Al3Pd2Y (No. 191), lattice fixed to that of UPd2Al3 by r²SCAN => single-crystal elastic constant C33 244.1 GPa, single-crystal elastic constant C44 68.79 GPa, ν (Hill average) 0.255, speed of sound (longitudinal, polycrystalline) 5.896 km s⁻¹, isotropic aggregate V_S 3.379 km s⁻¹, elastic-constant Debye temperature T_D 429.1 K
YBCO (Ba2YCu3O7) by r2SCAN+D3 => single-crystal elastic constant C33 177 GPa, single-crystal elastic constant C44 60.2 GPa, single-crystal elastic constant C66 99.8 GPa
Ag3Al4GaSr2 (No. 115) by HSE06 => single-crystal elastic constant C33 83.90 GPa, single-crystal elastic constant C44 29.07 GPa, ν (Hill average) 0.310
B6Hf2Sc (No. 191) by PBEsol => single-crystal elastic constant C33 445.8 GPa, single-crystal elastic constant C44 254.8 GPa, ν (Hill average) 0.122, speed of sound (longitudinal, polycrystalline) 8.008 km s⁻¹, isotropic aggregate V_S 5.253 km s⁻¹, elastic-constant Debye temperature T_D 802.3 K